Within Boltzmann equation in r2SCAN, with Mg's mass set to 127.6, Mg3ZnTe4 (P-43m) (temperature: 300, mass of: Mg, mass: 127.6) is found to have an off-diagonal share of the phonon thermal conductivity at 300 K from r2SCAN Boltzmann transport with one atomic species assigned a different mass of 1.88 %, a Γ_4ph/Γ_total of heat-carrying phonons at 300 K (r2SCAN, BTE, mass of one element changed) of 15.0 %, a mean free path Λ50 at which the normalized cumulative κ_lat reaches 0.5 (r²SCAN BTE, one element's mass modified, T = 300 K) of 130.0 nm, a lattice thermal conductivity along the a axis at 300 K from the Boltzmann transport equation in r2SCAN with the atomic mass of one element changed of 6.75 W/(m K), a b-axis lattice thermal conductivity at 300 K (BTE, r2SCAN) with the atomic mass of one element changed of 6.75 W/(m K) and a phonon thermal conductivity in the c direction at 300 K from the BTE with r2SCAN force constants and one element assigned a different mass of 6.75 W/(m K).